First-principles data

tetragonal GaSn2Sb in I-42d by r2SCAN+rVV10 -> gallium 4s density of states at the Fermi energy per eV per gallium atom 0.00, gallium 4p density of states at the Fermi energy per eV per gallium atom 0.008, tin 5s density of states at the Fermi energy per eV per tin atom 0.00, tin 5p density of states at the Fermi energy per eV per tin atom 0.006, antimony 5s density of states at the Fermi energy per eV per antimony atom 0.00, antimony 5p density of states at the Fermi energy per eV per antimony atom 0.009
tetragonal Ba2Au4Sn3Bi in P-4m2 by r²SCAN -> barium 5d density of states at the Fermi energy per eV per barium atom 0.49, gold 5d density of states at the Fermi energy per eV per gold atom 0.12, tin 5s density of states at the Fermi energy per eV per tin atom 0.062, tin 5p density of states at the Fermi energy per eV per tin atom 0.60, bismuth 6s density of states at the Fermi energy per eV per bismuth atom 0.037, bismuth 6p density of states at the Fermi energy per eV per bismuth atom 0.53
cubic Cu2HfGa in Fm-3m by r²SCAN -> copper 3d density of states at the Fermi energy per eV per copper atom 0.071, hafnium 5d density of states at the Fermi energy per eV per hafnium atom 0.58, gallium 4s density of states at the Fermi energy per eV per gallium atom 0.012, gallium 4p density of states at the Fermi energy per eV per gallium atom 0.17
Sc5Ni4Ru in P4/mmm by r²SCAN -> scandium 3d density of states at the Fermi energy per eV per scandium atom 0.46, nickel 3d density of states at the Fermi energy per eV per nickel atom 0.48, ruthenium 4d density of states at the Fermi energy per eV per ruthenium atom 0.22
Sr2PtCu2 in Immm by r²SCAN -> strontium 4d density of states at the Fermi energy per eV per strontium atom 0.60, platinum 5d density of states at the Fermi energy per eV per platinum atom 0.18, copper 3d density of states at the Fermi energy per eV per copper atom 0.082
orthorhombic LaPt2Ga5 in Immm by r²SCAN -> lanthanum 5d density of states at the Fermi energy per eV per lanthanum atom 0.37, lanthanum 4f density of states at the Fermi energy per eV per lanthanum atom 0.13, platinum 5d density of states at the Fermi energy per eV per platinum atom 0.17, gallium 4s density of states at the Fermi energy per eV per gallium atom 0.041, gallium 4p density of states at the Fermi energy per eV per gallium atom 0.20
trigonal MgTiPd2Al2 in P-3m1 by r²SCAN -> titanium 3d density of states at the Fermi energy per eV per titanium atom 1.81, palladium 4d density of states at the Fermi energy per eV per palladium atom 0.25, aluminum 3p density of states at the Fermi energy per eV per aluminum atom 0.40
Sr6In5Sn in Cmmm by r²SCAN -> strontium 4d density of states at the Fermi energy per eV per strontium atom 0.37, indium 5s density of states at the Fermi energy per eV per indium atom 0.054, indium 5p density of states at the Fermi energy per eV per indium atom 0.61, tin 5s density of states at the Fermi energy per eV per tin atom 0.032, tin 5p density of states at the Fermi energy per eV per tin atom 0.66